Computed values

Within DFT-r2SCAN, TiCoSi (P-62m, hexagonal) is found to have a total magnetic moment per formula unit of 0.00 μB.

Within optB88-vdW, AlB2-type MnB2 (remark: in its own antiferromagnetic order) is found to have a magnetic moment of 0.00 μB per formula unit.

BaFe2O4 (Imm2) was studied in r²SCAN+U, where its magnetic moment per formula unit equals 0.00 μB.

Within HSE06@PBE, KMoIn2F6 (Fm-3m, cubic) (remark: another spin order may be lower) is found to have a total magnetic moment per formula unit of 3.0 μB.

Within DFT-HSE06, cubic double perovskite Ba2ZnWO6 is found to have a net moment per formula unit of 0.00 μB.

HfTiAs (I4/mmm, tetragonal) was studied in DFT-r2SCAN, where its net moment equals 0.00 μB/formula unit.

Bi3WO7 (P1, triclinic) was studied in r²SCAN+U (remark: the magnetic order is undecided), where its total spin moment per formula unit equals 1.00 μB.

Within DFT-r2SCAN, CsCoPu2S4 (Cmcm, orthorhombic) is found to have a total spin moment of 0.00 μB/formula unit.

cubic Rb2KCrF6 was studied in DFT (LDA), where its net moment per formula unit equals 3.0 μB.

Y5Co4Cu (P4/mmm, tetragonal) was studied in DFT-HSE06 (remark: another spin order may be lower), where its magnetic moment per formula unit equals 2.50 μB.

VPt2S5Se (P3m1, trigonal) was studied in HSE06+D3(BJ) (remark: another spin order may be lower), where its total magnetic moment equals 1.01 μB/formula unit.

Within DFT-r2SCAN, Zr5Sn3N (P63/mcm, hexagonal) is found to have a magnetic moment of 0.00 μB per formula unit.